First-principles data

SevenNet-l3i5 (machine-learned potential) run on RePdO4 (P2_1/c, #14) finished: cell volume V (12 atoms) = 139.3 Å³, volume per atom = 11.60 Å³
r²SCAN run on CuNiMn2S4 (I-42m, #121) finished: conventional cell volume (16 atoms) = 302.4 Å³